Computed values

Formula	Space group	Case	Functional	Result	measured
SrTe$_{2}$F$_{10}$	C2/c	-	r2SCAN+rVV10	vibrational entropy (50 K) 43 J/(mol K); vibrational entropy (100 K) 120 J/(mol K); vibrational entropy (200 K) 254 J/(mol K); vibrational entropy (298 K) 356 J/(mol K); vibrational entropy (600 K) 563 J/(mol K); vibrational entropy (1000 K) 724 J/(mol K)	-
Mg-Sc-Rh compound MgScRh$_{4}$	F$\bar{4}$3m	-	PBEsol+DMFT	electronic heat capacity coefficient γ 10.326 mJ/(mol K²)	-
rock-salt ScN	Fm-3m	-	PET-OMAD-S (machine-learned potential)	mean linear thermal expansion coefficient at 300 K 7.877 10⁻⁶/K; mean Grüneisen parameter at 300 K 1.643; heat capacity at constant pressure at 300 K 37.84 J/(mol K); entropy at 298.15 K 29.70 J/(mol K)	linear thermal expansion coefficient 8.1 10⁻⁶/K (Debye-Scherrer X-ray diffraction), heat capacity 37 J/(mol K), standard entropy 30 J/(mol K)
molybdenum vanadium telluride (MoVTe$_{4}$)	P$\bar{6}$m2	-1.5% uniaxial deformation along [1$\bar{1}$00]	PBEsol+DMFT	electronic heat capacity coefficient γ 19.560 mJ/(mol K²)	-